Calculated properties

According to Boltzmann equation in r2SCAN+U, nickel pyrovanadate (Ni2V2O7) (P21/c, monoclinic) has a relative contribution of phonon coherences to the lattice thermal conductivity at room temperature (BTE, r2SCAN+U) of 5.76 % and a mean fractional linewidth ⟨Γ/ω⟩ at room temperature from the r2SCAN+U phonon Boltzmann equation of 1.45 %.